SbNbO$_{4}$ [Cmmm]; DFT-PBEsol; unit cell volume: 159.8 Å³; number of formula units Z: 2
VSnS$_{4}$ [P$\bar{3}$m1]; PBE+D3(BJ); unit cell volume (6 atoms): 117.7 Å³
cubic perovskite BaMoO$_{3}$ [Pm$\bar{3}$m]; DFT-r2SCAN; unit cell volume: 66.04 Å³; number of atoms in the cell: 5
Sr$_{4}$Ga$_{8}$Ge$_{15}$ [R3]; r2SCAN+rVV10; unit cell volume (hexagonal axes, Z = 6): 3648 Å³
KNa$_{2}$N$_{9}$ [C2/m]; DFT (LDA); unit cell volume (24 atoms): 344.9 Å³; volume per atom: 14.37 Å³
Cd$_{3}$SeTe$_{2}$ [C2/m]; DFT-r2SCAN; unit cell volume (Z = 4): 635.0 Å³; volume per atom: 26.46 Å³
LiAuS [Fddd]; DFT-r2SCAN; unit cell volume (48 atoms): 914.4 Å³
Ca$_{2}$AlCrF$_{10}$ [P$\bar{1}$]; DFT-PBEsol; unit cell volume: 189.5 Å³; number of formula units Z: 1; volume per atom: 13.54 Å³
CsAsCl6 [R-3m]; PET-MAD-S 1.6 (machine-learned potential); unit cell volume (hexagonal axes): 739.4 Å³; number of atoms in the cell: 24
Cr$_{2}$Pd$_{3}$Pt$_{3}$ [Fmmm]; MACE-MPA-0 (machine-learned potential) (remark: not the ground state); unit cell volume: 482.4 Å³; number of formula units Z: 4
SrMgSi$_{4}$ [P6/mmm]; PET-OMat-S (machine-learned potential); unit cell volume (Z = 1): 118.5 Å³
BaAg2 [Cmmm]; DFT-PBEsol; unit cell volume (6 atoms): 169.3 Å³
orthorhombic lanthanum titanium trioxide [Pnma]; MACE-MPA-0 (machine-learned potential); unit cell volume (Z = 4): 250.4 Å³
ordered MnSn$_{0.5}$Ge$_{0.5}$ [P$\bar{1}$]; DFT-r2SCAN; unit cell volume: 1153 Å³; number of atoms in the cell: 64
Cu$_{2}$CdSnSeS$_{3}$ [Cm]; r2SCAN+D3(BJ)+SOC; unit cell volume (Z = 2): 345.7 Å³; volume per atom: 21.61 Å³
TiZrZn2 [Fm-3m]; revTPSS; unit cell volume: 258.1 Å³; number of atoms in the cell: 16; volume per atom: 16.13 Å³
AgFeBr4 [P-42c]; r2SCAN+U; unit cell volume: 405.1 Å³; number of formula units Z: 2
Nb$_{2}$Si [I4/mcm]; r2SCAN+rVV10; unit cell volume: 194.4 Å³; number of formula units Z: 4
CdTiP$_{2}$O$_{8}$ [C2/m]; DFT-r2SCAN; unit cell volume (24 atoms): 290.1 Å³
La$_{12}$Fe$_{6}$Sn [Im$\bar{3}$]; DFT-PBEsol; unit cell volume (Z = 2): 992.6 Å³
HfZnGa$_{2}$ [P4/mmm]; DFT-HSE06; unit cell volume (Z = 1): 65.46 Å³
InGaSe$_{2}$ [R3m]; r2SCAN+rVV10; unit cell volume (hexagonal axes): 322.0 Å³; number of formula units Z: 3
TaZr$_{3}$Mo$_{3}$Al [R3]; DFT-r2SCAN; unit cell volume (hexagonal axes): 439.4 Å³; number of atoms in the cell: 24; volume per atom: 18.31 Å³
V$_{5}$Pt [Cmmm]; MACE-MPA-0 (machine-learned potential); unit cell volume (12 atoms): 163.7 Å³; volume per atom: 13.64 Å³
La$_{2}$NiRh$_{3}$Sn$_{4}$ [P$\bar{4}$m2]; DFT-r2SCAN; unit cell volume (10 atoms): 216.5 Å³
RuPdSi$_{2}$ [P2$_{1}$]; DFT-PBEsol; unit cell volume: 105.0 Å³; number of atoms in the cell: 8; volume per atom: 13.12 Å³
Ga3InN4 [P-43m]; PET-OMat-S (machine-learned potential); unit cell volume: 102.2 Å³; number of formula units Z: 1
Sr$_{4}$Br$_{7}$Cl [Pm]; DFT (LDA); unit cell volume: 375.8 Å³; number of formula units Z: 1
Sc$_{3}$GaN$_{4}$ [P$\bar{6}$m2]; SevenNet-l3i5 (machine-learned potential); unit cell volume: 104.2 Å³; number of formula units Z: 1; volume per atom: 13.03 Å³
Ti2HgC2 [P4mm]; DFT-PBE; unit cell volume (5 atoms): 86.02 Å³
wurtzite gallium phosphide; DFT-PBEsol; unit cell volume (4 atoms): 80.26 Å³; volume per atom: 20.07 Å³
CoFe4AlO8 [R3m]; r2SCAN+U; unit cell volume (hexagonal axes, 42 atoms): 442.7 Å³